DFT results

When Mg2TaN3 (space group Cmc21) is calculated with HSE06, the calculated band gap E_g is 4.17 eV. When Ti2Pd3Ag (space group P4mm) is calculated with r2SCAN, the calculated band gap E_g is 0.00 eV. We ran r²SCAN+rVV10 on Pt2TiSiS6 (space group C2/m) and found that its calculated band gap E_g is 0.40 eV. When RhIn (space group R-3m) is calculated with PBEsol, the calculated band gap E_g is 0.00 eV. When Ba2CuAgSb2 (space group P-6m2) (+2% uniaxial deformation along [11-20], cell otherwise fixed) is calculated with B3PW91, the calculated band gap E_g is 0.82 eV. We ran r2SCAN on Ti4InAl (space group C2/m) and found that its calculated band gap E_g is 0.00 eV. We ran HSE06 on TiSe2O5 (space group C2/c) and found that its calculated band gap E_g is 2.79 eV. When W3TiSe4Te4 (space group Pmm2) is calculated with TM, the calculated band gap E_g is 0.00 eV.